With hybrid DFT (HSE06), we obtain for Ba1 Ga6 [Cmcm, No. 63] a volume of the unit cell (Z = 4) of 623.4 Å³.
With SevenNet-l3i5 (machine-learned potential), we obtain for S6 W5 [P-31c, No. 163] a unit cell volume of 338.5 Å³ and a number of atoms in the cell of 22.
With DFT (PBEsol), we obtain for Fe1 Nb1 O6 Pb2 [Fm-3m, No. 225] (remark: not the ground state) a unit-cell volume of 504.2 Å³ and a number of formula units Z of 4.
Calculations on Co1 Fe2 Ni1 [P4/mmm, No. 123] with DFT (PBEsol) yield a unit-cell volume of 43.88 Å³ and a number of formula units Z of 1.
Calculations on Au1 Cu3 In8 [Pm-3m, No. 221] with rMS-RPBEl yield a cell volume V of 259.9 Å³ and a number of formula units Z of 1.
With MACE-MPA-0 (machine-learned potential), we obtain for B2 C1 Mo1 Ta2 [Pm, No. 6] a unit cell volume (Z = 1) of 68.72 Å³.
Calculations on Ba2 O6 Sn1 Ti1 [P4/mmm, No. 123] with DFT (PBEsol) yield a unit cell volume of 134.2 Å³, a number of formula units Z of 1 and a volume per atom of 13.42 Å³.
Calculations on α-MnMoO<sub>4</sub> with r2SCAN+U yield a unit cell volume (48 atoms) of 690.2 Å³ and a volume per atom of 14.38 Å³.
Calculations on Cu2 I6 Rh1 [R-3, No. 148] with DFT (LDA) yield a unit-cell volume (hexagonal axes, 27 atoms) of 732.1 Å³.
Calculations on Al1 Fe1 Mn1 Pt1 [F-43m, No. 216] with DFT (PBEsol) yield a volume of the unit cell (Z = 4) of 203.0 Å³.
Calculations on O1 Ti2 [P4<sub>2</sub>/mnm, No. 136] with DFT (r2SCAN) yield a volume of the unit cell of 73.35 Å³ and a number of atoms in the cell of 6.
Calculations on CaAu [Cmcm] with DFT (LDA) yield a unit-cell volume (8 atoms) of 189.0 Å³.
Calculations on Ge1 Mg1 O2 [P3m1, No. 156] with DFT (LDA) yield a unit cell volume of 108.9 Å³ and a number of atoms in the cell of 8.
With r2SCAN+D3(BJ), we obtain for Ba3 Ge2 Mg1 [Ibam, No. 72] a volume of the unit cell (Z = 4) of 825.1 Å³.
Calculations on Bi1 Te2 Y3 [C2/m, No. 12] with PET-OMat-S (machine-learned potential) yield a volume of the conventional unit cell of 362.4 Å³, a number of atoms in the cell of 12 and a volume per atom of 30.20 Å³.
Calculations on Ag4 K2 Se3 [C2/m, No. 12] with hybrid DFT (HSE06) yield a unit cell volume (36 atoms) of 924.5 Å³ and a volume per atom of 25.68 Å³.